DFT results

KTlO2 in R-3m by G0W0 with spin-orbit coupling -> calculated E_gap 2.2 eV
Pd7SnTe2 in I4/mmm by r2SCAN meta-GGA -> average QTAIM atomic volume of Pd 17.9 Å3, average QTAIM atomic volume of Sn 16.1 Å3, average QTAIM atomic volume of Te 21.1 Å3
TaMoRu2Ni2Si6 in Cm, uniaxial [001] strain of +3%, laterally clamped by BEEF-vdW -> near-Fermi-level density of states (DOS, window half-width ≈ 0.4 eV) 0.433 states/eV per atom, elastic strain energy 8.358 meV per atom, stress along the uniaxial loading direction (positive for tension) 5.936 GPa
tetragonal scheelite LuNbO4 by r2SCAN meta-GGA -> O 2p PDOS per atom integrated over occupied states 4.9, occupied O 2p band centre relative to the VBM -2.26 eV
chalcopyrite InGaP2 in I-42d, In 3d core level, reference: indium, in space group 139 by r2SCAN meta-GGA -> BE relative to the VBM 443.83 eV, binding energy shift ΔEB -0.07 eV, initial-state core-level shift -0.69 eV, final-state screening contribution to the chemical shift 0.62 eV
ScHf5N6 in C2/m by r2SCAN meta-GGA -> formation energy from the elements -2.0 eV atom⁻¹
Ca2PtSn3 in Cm by r2SCAN meta-GGA -> elastic stiffness C46 -3.5 GPa
Ag2Te2S5 in Ima2 by r2SCAN+rVV10 -> average QTAIM atomic volume of Ag 22.0 Å3, average QTAIM atomic volume of Te 23.5 Å3, average QTAIM atomic volume of S 26.2 Å3